DFT results

Sr/Ga2AsP(110) was studied in r²SCAN, where its specific interface energy γi equals -2.55 J/m2.
Within r²SCAN, TaRh3/4H-SiC(0001) is found to have a specific interface energy γi of 1.02 J/m2.
Within r²SCAN, CuAl2/4H-SiC(000-1) is found to have a specific interface energy γi of 1.45 J/m2.
NbPt2/AlN(10-10) was studied in r²SCAN, where its specific interface energy γi equals 2.39 J/m2.
Within r²SCAN, NiSi2/O-terminated diamond(110) is found to have a specific interface energy γi of -2.93 J/m2.
K/Si(110) was studied in r²SCAN, where its specific interface energy γi equals 0.731 J/m2.
ScGa/4H-SiC(0001) was studied in r²SCAN, where its specific interface energy γi equals 1.31 J/m2.
Within r²SCAN, PtSi/GaP(001) is found to have a specific interface energy γi of 0.81 J/m2.
Within r²SCAN, Cr3Si on Si(110), with segregated O is found to have a specific interface energy γi of 0.25 J/m2.
Ga/InAlAs2(110) was studied in r²SCAN, where its specific interface energy γi equals 0.52 J/m2.
WRh3 on AlN(0001) was studied in r²SCAN, where its specific interface energy γi equals 2.48 J/m2.
Within r²SCAN, CaSi/ZnS(110) is found to have a specific interface energy γi of -1.01 J/m2.
Nb3Ge on Ge(111) was studied in r²SCAN, where its specific interface energy γi equals 0.636 J/m2.
BeAu/Ge(110) was studied in r²SCAN, where its specific interface energy γi equals 0.85 J/m2.
Within r²SCAN, CoSi2/Si(001), with segregated Be is found to have a specific interface energy γi of 1.29 J/m2.
TaC/InAlAs2(110) was studied in r²SCAN, where its specific interface energy γi equals 1.41 J/m2.
Within r²SCAN, PtZn/AlP(001) is found to have a specific interface energy γi of 0.58 J/m2.
HfSi2/Si(110) was studied in r²SCAN, where its specific interface energy γi equals 1.25 J/m2.
Within r²SCAN, NbAu2/AlN(0001) is found to have a specific interface energy γi of 1.94 J/m2.
Zr6FeAl2 on SiGe(110) was studied in r²SCAN, where its specific interface energy γi equals -0.51 J/m2.
Within r²SCAN, MoB/In2AsP(001) is found to have a specific interface energy γi of 1.57 J/m2.
Within r²SCAN, MoNi4/ZnS(001) is found to have a specific interface energy γi of 1.39 J/m2.
Within r²SCAN, LaPt5/AlGaN2(10-10) is found to have a specific interface energy γi of 1.25 J/m2.
Within r²SCAN, ScAg/InGaAs2(110) is found to have a specific interface energy γi of -1.08 J/m2.